1. ordered In0.25Al0.75As0.25Sb0.75 (space group Cm): r²SCAN+D3(BJ) lowest optical phonon frequency at Γ (imaginary shown as negative) 41.03 cm^-1
2. Ni3Ti (space group P63/mmc): r²SCAN avg. Bader charge (Ti) 1.47 e, avg. Bader charge (Ni) -0.49 e
3. O8P2SnZr (space group C2/m): r²SCAN elastic modulus c44 46.9 GPa, elastic modulus c55 36.3 GPa, elastic modulus c66 37.9 GPa, elastic modulus c15 24.1 GPa, elastic modulus c25 27.7 GPa, elastic modulus c35 16.6 GPa
4. AlNbOx glass (Al:Nb = 83:17): r²SCAN+rVV10 (remark: a learned potential made the glass) material density 3.626 g cm⁻³, Young's modulus E 147.989 GPa, mean cation coordination number 4.871, avg. bond length 1.852 Å, formation energy -3.140 eV per atom
5. F-43m CdSe (100)/I-42d ZnSnSb2 (100), coincidence cell 3: r²SCAN+rVV10 shortest cross-interface distance d_min 2.61 Å
6. InN2ZnZr4 (space group P-6m2): GGA-PBEsol electron-phonon resistivity at 300 K 65 micro-ohm cm
7. HfInMnTi (space group P4mm): r²SCAN reflectance trough wavelength 420 nm, reflectance at the dip 47 %
8. Ga3Ir2Sr3 (space group Cmcm): r²SCAN avg. Bader charge (Sr) 1.31 e, avg. Bader charge (Ir) -1.66 e, avg. Bader charge (Ga) -0.21 e
9. BiTi2 (space group I4/mmm), +1% biaxial strain in the (100) plane: r²SCAN volume 21 A^3/atom
10. AlMgNi2 (space group P4/mmm): DFT-LDA volume 12 A^3/atom
11. ordered GaSn0.5Ge0.5S3 (space group Fdd2): optB86b-vdW calculated smallest valence-to-conduction band separation at the same k-point 1.21 eV
12. FeNiTaTi (space group F-43m): MACE-MPA-0 (machine-learned potential) formation enthalpy -0.2 eV per atom
13. MnRu2As (space group P4/mmm), spins 120° spiral: r²SCAN net magnetic moment μ 0.0 μB/atom
14. Pnma CaH2 (011)/I-42d ZnSnP2 (110): r²SCAN+rVV10 with HSE06 band edges VBO (CaH2 relative to ZnSnP2) -1.60 eV, CBO (CaH2 relative to ZnSnP2) 0.813 eV
15. Cu2HfS4Zn (space group Pmn21): PET-OMat-S+D3(BJ) (machine-learned potential) volume 19 A^3/atom
16. Ir6MnRu (space group P-6m2): r²SCAN plasma energy ħω_p 4.53 eV, root-mean-square Fermi velocity 3.69 ×10⁵ m/s, interconnect figure of merit ρλ 10.1 ×10⁻¹⁶ Ω m², minimum unscreened plasma frequency 4.48 eV, Drude plasma energy (maximum over directions) 4.55 eV, resistivity scaling figure of merit ρλ for the best axis 8.76 ×10⁻¹⁶ Ω m²
17. ZnSiSnInOx glass (Zn:Si:Sn:In = 53:20:15:12): r²SCAN+rVV10 (remark: a learned potential made the glass) material density 5.305 g cm⁻³, Young's modulus E 96.907 GPa, mean cation coordination number 4.655, avg. bond length 1.972 Å, formation energy -1.985 eV per atom
18. ordered W0.5Mo0.5Mn2 (space group F-43m): r²SCAN EFG Vzz (W) 4.35 ×10²¹ V/m², electric field gradient asymmetry η at the tungsten nucleus 0.11, EFG Vzz (Mo) 3.19 ×10²¹ V/m², electric field gradient asymmetry η at the molybdenum nucleus 0.04, magnitude of the Mo quadrupole coupling constant 1.70 MHz, frequency of the uppermost Mo NQR line 0.508 MHz
19. Nb3Os/SiGe (110) interface: r²SCAN interface energy E_int 0.58 J/m²
20. C12H26S2 (space group P-1): r²SCAN+rVV10 elastic modulus c45 -6.5 GPa, elastic modulus c46 -4.9 GPa, elastic modulus c56 3.8 GPa
21. RhCu6Zn (space group P-6m2): r²SCAN volume-specific absorption cross-section σ_abs/V of a small sphere in H₂O (400–700 nm) 18 μm²/μm³, volume-specific absorption cross-section σ_abs/V of a small sphere in H₂O (700–1350 nm) 3.3 μm²/μm³
22. Pm-3m RuAl (100)/R-3 Y6WO12 (11-20): r²SCAN+rVV10 (remark: this method failed a lab check: work of separation) work of separation (WoS) 1.65 J/m²
23. CaCl6Sn2 (space group P21/c), 119Sn Mössbauer effect: r²SCAN+rVV10 Sn isomer shift δ (vs. CaSnO3 or SnO2) 4.00 mm/s, nuclear quadrupole splitting of Sn 0.73 mm/s, EFG Vzz (Sn) -8.82 ×10²¹ V/m², electric field gradient asymmetry η at the tin nucleus 0.12
24. Cs6HF5 (space group C2/m): r²SCAN+rVV10 Bader volume averaged over Cs sites 36.2 Å³, Bader volume averaged over H sites 17.3 Å³, Bader volume averaged over F sites 17.7 Å³
25. Hf2TaIrO8 (space group Cmm2): r²SCAN speed of sound (shear waves, polycrystal) 3.034 km s⁻¹, Debye temperature from elastic wave velocities 443.6 K
26. film of Pm-3m ScPt3 (100) on I4/mmm Ca4As2O (001): r²SCAN+rVV10 with HSE06 band edges (remark: this method failed a lab check: a barrier's change between two metals on one substrate) Ec − EF at the interface 0.63 eV, EF − Ev at the interface 1.23 eV
27. CaSc2Ga9 (space group P4/mmm): r²SCAN EFG Vzz (Ca) 1.01 ×10²¹ V/m², electric field gradient asymmetry η at the calcium nucleus 0.00, magnitude of the Ca quadrupole coupling constant 0.998 MHz, frequency of the uppermost Ca NQR line 0.214 MHz, EFG Vzz (Sc) -0.68 ×10²¹ V/m², electric field gradient asymmetry η at the scandium nucleus 0.00
28. Rb2Sb2Sn (space group Ibam): GGA-PBEsol effective mass of electrons 1.17 m_0
29. WNi2Pt2 (space group C2/m): r²SCAN density of states at the Fermi level with spin-orbit coupling 0.65 per eV per atom, cohesive energy with SOC 5.61 eV per atom
30. Sc2Pt8P (space group P4/mmm), at 4.5 GPa: GGA-PBEsol volume 15 A^3/atom
31. CaO2V (space group R-3m): r²SCAN+U rate of change of the top mode's frequency with pressure 3.7 cm-1/GPa, γi of the highest-frequency mode 1.13, γ_min for phonon modes with ω ≥ 50 cm-1 1.02, B0 148 GPa
32. Ag2Cs2HfS4 (space group C222): r²SCAN+rVV10 distance to the convex hull 0.0 meV per atom, E_coh 4.22 eV per atom, D_calc 5.11 g cm⁻³, E_form (SOC) -1.233 eV per atom